formula & space group & theory & result \\
\hline
AsCdGeP & P1, no. 1 & DFT (PBEsol) & volume of the conventional unit cell 193.0 Å³; number of atoms in the cell 8 \\
Ba3Bi2O7 & I4/mmm, no. 139 & DFT (r2SCAN) & unit cell volume (Z = 2) 424.3 Å³ \\
Ca3AuAl3Si2 & P-62m & MACE-MPA-0 (machine-learned potential) & unit cell volume (Z = 1) 182.2 Å³ \\
Cd2P2Sr & P-3m1, no. 164 & DFT (LDA) & cell volume 111.1 Å³; number of formula units Z 1; volume per atom 22.21 Å³ \\
Ag2S2SeSn & Cmc21, no. 36 & hybrid DFT (HSE06) & unit cell volume (Z = 4) 622.3 Å³; volume per atom 25.93 Å³ \\
AgCu2Zn & P4mm, no. 99 & DFT (r2SCAN) & conventional cell volume 53.83 Å³; number of atoms in the cell 4 \\
AsIn4P2Sb & P-42m, no. 111 & GFN1-xTB (tight binding) & volume of the unit cell 229.2 Å³; number of formula units Z 1 \\
Cu2GeMn & I4/mmm, no. 139 & DFT (r2SCAN) & unit cell volume (8 atoms) 105.4 Å³ \\
Ti3B3N & Cmcm & hybrid DFT (HSE06) & conventional cell volume 259.8 Å³; number of formula units Z 4 \\
CuPd2Pt5 & I4/mmm, no. 139 & DFT (r2SCAN) & cell volume V 235.8 Å³; number of formula units Z 2; volume per atom 14.74 Å³ \\
SmCu2O4 & C2/c & DFT (r2SCAN) & volume of the conventional unit cell 315.8 Å³; number of formula units Z 4; volume per atom 11.28 Å³ \\
Al2InN4Sc & I-4, no. 82 & DFT (PBEsol) & cell volume V 199.3 Å³; number of atoms in the cell 16 \\